Simulation summary

| formula | space group | system | functional | remark | result |
|---|---|---|---|---|---|
| ZrBaSiO5 | C2/c | - | vdW-DF | - | hole mass (harmonic mean over directions) 2.207 m_e |
| PtSiS | Pca21 | - | PBEsol | - | hole mass (harmonic mean over directions) 0.389 m_e; shear modulus (Hill average) 89.20 GPa; Young's modulus (Hill average) 226.9 GPa; Poisson's ratio (Hill average) 0.272; longitudinal speed of sound in a polycrystal 5.676 km/s |
| ScSeF | P63/mmc | - | r2SCAN | - | hole mass (harmonic mean over directions) 0.505 m_e |
| Y2S2BrI | Pmm2 | - | MVS | doubtful | hole mass (harmonic mean over directions) 0.658 m_e |
| PbTl2HgBr4 | C2/m | (100) biaxial strain, ε = -1% | WC | - | hole mass (harmonic mean over directions) 0.459 m_e |
| thiourea (CH4N2S) | Pnma | - | LDA | - | hole mass (harmonic mean over directions) 1.315 m_e |
| PbGe3Se2Te2 | Cm | - | PBEsol | doubtful | hole mass (harmonic mean over directions) 0.085 m_e |
| ordered Sc0.875In0.125N | Cmmm | - | PBEsol | - | hole mass (harmonic mean over directions) 0.378 m_e; shear modulus (Hill average) 151.0 GPa; Young's modulus (Hill average) 364.9 GPa; Poisson's ratio (Hill average) 0.208; longitudinal speed of sound in a polycrystal 9.086 km/s |